DFT results

At the r2SCAN+rVV10 level, YHfNi (Cmcm) shows a total magnetic moment of 0.00 μB per formula unit.

According to LDA, Mg2MoB4 (R-3m) has a magnetic moment per formula unit of 0.00 μB.

According to r2SCAN+rVV10, rhombohedral GeSiTe3 (R-3) has a magnetic moment of 0.00 μB/formula unit.

At the r2SCAN level, Zr2GeN4 (Pnma) shows a magnetic moment of 0.00 μB per formula unit.

According to vdW-DF, trigonal Pb3FeNb2O9 (P-3m1) (remark: another spin order may be lower) has a total magnetic moment per formula unit of 4.00 μB.

At the PBEsol level, cubic CrRu2Ga (Fm-3m) (remark: other calculations of this phase find no net moment) shows a total magnetic moment of 1.14 μB per formula unit.

According to r2SCAN, cubic RaNb2O6 (Fd-3m) has a total magnetic moment of 0.00 μB per formula unit.

According to HSE06, orthorhombic Ge3Si (Pmc21) has a magnetic moment per formula unit of 0.00 μB.

At the r2SCAN level, hexagonal ScMoSi (P-62m) (remark: the magnetic order is undecided) shows a net moment per formula unit of 0.7 μB.

According to r2SCANh, triclinic Mg15BeSnSi15As24P8 (P1) has a total spin moment of 0.00 μB/formula unit.

At the PBEsol level, orthorhombic Mo4CH2 (Pbam) shows a net magnetisation per formula unit of 0.00 Bohr magnetons.

According to r2SCAN, orthorhombic CdHgV2O7 (Ima2) has a magnetic moment of 0.00 μB/formula unit.

At the r2SCAN level, tetragonal NiCo6Ag (P4/mmm) (remark: another spin order may be lower) shows a magnetic moment of 12.18 μB/formula unit.

At the r2SCANh level, Ti3O3N2 (Cmcm) shows a magnetic moment per formula unit of 0.00 μB.

According to r2SCAN+U+rVV10, monoclinic Gd2W4O15 (P21/c) (remark: the magnetic order is undecided) has a net moment per formula unit of 0.00 μB.

At the r2SCAN level, tetragonal TlLaTe4 (P4/nbm) shows a magnetic moment per formula unit of 0.00 μB.

At the r2SCAN+rVV10 level, orthorhombic InAsSe3 (Cmc21) shows a total magnetic moment of 0.00 μB/formula unit.

According to r2SCAN, tetragonal Ta2W2As (I4/mmm) has a total spin moment per formula unit of 0.00 μB.

At the PBEsol level, monoclinic Pd3Pt3CoAl2 (Cm) (remark: another spin order may be lower) shows a magnetic moment per formula unit of 2.10 μB.

At the r2SCAN level, FeCo6Ge3 (P21/m) shows a magnetic moment of 11.61 μB/formula unit.

According to PBEsol, orthorhombic MoCrAl2B2 (Amm2) has a total magnetic moment of 0.00 μB per formula unit.

According to r2SCAN, trigonal Li2BaTe2 (P-3m1) has a magnetic moment of 0.00 μB per formula unit.

According to PBE, orthorhombic NbCrAl (Amm2) has a total spin moment per formula unit of 0.00 μB.

According to r2SCAN+U, hexagonal CoFeIn2AlO7 (P63mc) has a total magnetic moment of 0.00 μB per formula unit.

According to r2SCAN+rVV10, rhombohedral Na3PuBr6 (R3) has a net magnetic moment of 5.0 μB per formula unit.

According to PBE, rhombohedral Cs2Al2S3Br2 (R32) has a magnetic moment of 0.00 μB/formula unit.

According to r2SCAN, cubic PaAl2 (Fd-3m) has a magnetic moment of 0.00 μB/formula unit.

According to r2SCAN, BaPdSe2 (Cmcm) has a net magnetic moment of 0.00 μB/formula unit.

According to r2SCAN, cubic Fe3Ir4Al (Im-3m) has a magnetic moment of 0.00 μB/formula unit.

At the PBE level, BiVO3 (R3m) (remark: another spin order may be lower) shows a magnetic moment of 2.00 μB per formula unit.

According to PBEsol, hexagonal MnMoN2 (P63/mmc) (remark: not the ground state) has a total spin moment per formula unit of 2.91 μB.

At the r2SCAN+SOC level, Fe2NiAs (I4/mmm) (remark: another spin order may be lower) shows a magnetic moment of 5.94 μB/formula unit.